Calculated properties

TlBeCrTe3 (P21/m) / r2SCAN+rVV10 / volume 27 Å³ per atom